Calculated properties

Formula; Symmetry; Method; Remark; Result
Cu4Sr3Ge4; Immm; DFT-r2SCAN; -; states at the Fermi level 0.40 per eV per atom
Cu2Ca3O5; Immm; DFT-r2SCAN; -; "electrons per atom (filled shells, Cu 3d) 9.3; band centre from the valence band top (filled shells, Cu 3d) -2.93 eV; electrons per atom (filled shells, O 2p) 5.3; band centre from the valence band top (filled shells, O 2p) -2.96 eV"
SnZn4Se5; Imm2; DFT-PBEsol; without LO-TO splitting; top optical phonon 225 cm⁻¹
MoNbTa3S10; R3m; r²SCAN+rVV10; -; "nearest neighbours (Mo–S) 2.43 Å; nearest neighbours (Ta–S) 2.46 Å; nearest neighbours (Nb–S) 2.47 Å"